LuBi3O6 (space group No. 148), Lu interstitial (Lu_i) / r²SCAN with HSE06 band edges (remark: further charges may be stable) / ZPL energy for hole capture by the +1 charge state 1.74 eV / E_rel (h⁺ capture at q = +1) 0.72 eV / mean energy of the phonons coupled to hole capture by a centre of charge +1 39 meV / classical barrier for nonradiative hole capture in charge state +1 0.36 eV / emission peak energy for radiative hole capture in charge state +1 1.01 eV / full width at half maximum of the emission band at 300 K for hole capture at charge +1 0.50 eV